V6Mn4CoPd (space group I4/mmm); PBEsol+DMFT; electronic heat capacity coefficient γ 77.08 mJ/(mol K²)
CoPt3Cu2 (space group Pmm2); PBEsol+DMFT; electronic heat capacity coefficient γ 64.98 mJ/(mol K²)
Ru3Rh2Ag (space group P3m1); PBEsol+DMFT; electronic heat capacity coefficient γ 19.650 mJ/(mol K²)
HfTi2N2 (space group Immm); PBEsol+DMFT; electronic heat capacity coefficient γ 5.695 mJ/(mol K²)